Computed values

## CuBi (Pmma)
optB86b-vdW results
D_calc: 10.41 g/cc
D(EF): 0.34 per eV per atom